Computed values

At the r²SCAN level, beta-LaSc3(BO3)4 [R32] shows a vibrational entropy at 50 K of 20 J/(mol K), a vibrational entropy at 100 K of 72 J/(mol K), a vibrational entropy at 200 K of 198 J/(mol K), a vibrational entropy at 298 K of 312 J/(mol K), a vibrational entropy at 600 K of 574 J/(mol K) and a vibrational entropy at 1000 K of 802 J/(mol K).